Simulation summary

| Crystal | Symmetry | Case | Functional | Result |
|---|---|---|---|---|
| Eu3Rh8B6 | Fmmm, no. 69 | - | r2SCAN+U | Curie point 67 K; MFA critical temperature T_c 98 K; Weiss temperature θ_W 97 K; magnon bandwidth 12 meV |
| Ag2CdPdCl6 | P1, no. 1 | - | r2SCAN+rVV10 shifted to the HSE06 gap | RI at 589 nm (vibration direction 56° from a) 1.98; principal refractive index at 589 nm (19° from b) 2.39; refractive index at 589 nm at 24° to the c axis 2.50 |
| wurtzite-stannite Cu2CdGeS4 | Pmn21 | interstitial H | the study of a defect in HSE06 (with r2SCAN's lattice and size correction) | E_C − E_D (HSE06) 0.51 eV; HSE06 defect acceptor level above the VBM 1.29 eV; HSE06 depth of the defect's deepest level from the nearer band edge 0.51 eV; HSE06 ΔE_form(H_i, q = +1) at the top of the valence band with the chemical potential taken from H2 gas 0.90 eV |
| LaYRh4Ge4 | P4/mmm, no. 123 | - | r2SCAN | resistivity–mean free path product along the worst axis 20.6 ×10⁻¹⁶ Ω m² |
| RbPt(SO4)2 | P-1 | - | r2SCAN | minimum S–O interatomic distance 1.44 Å; minimum Pt–O interatomic distance 1.96 Å; minimum Rb–O interatomic distance 2.97 Å |
| molybdenum(III) oxide | R-3c, no. 167 | - | r2SCAN+U | K/G 3.32; longitudinal sound velocity v_L 6.45 km s⁻¹; shear sound velocity 2.99 km s⁻¹; average speed of sound 3.37 km s⁻¹; Debye temperature T_D 438 K; κ_min 1.3 W m⁻¹ K⁻¹ |
| Aurivillius-phase La2Bi2Ti3O12 | - | - | r2SCAN shifted to the HSE06 gap | lowest photon energy with direct absorption coefficient α_dir ≥ 1 μm⁻¹ 4.16 eV; calculated E_onset − E_g 0.55 eV; lowest photon energy with direct absorption coefficient α_dir ≥ 10 μm⁻¹ 4.75 eV; linear absorption coefficient (direct transitions, 589 nm) 0.00 per μm; ideal PCE at 0.5 μm absorber thickness (direct transitions only) 0.0 % |
| tetrabasic lead sulfate | P2_1/c, no. 14 | Tl_Pb defect, Wyckoff position 4e (0.38, 0.06, 0.62), at the chemical potential limit most favorable to the defect | r2SCAN with HSE06 band edges | formation energy (E_F = E_g/2) 0.17 eV |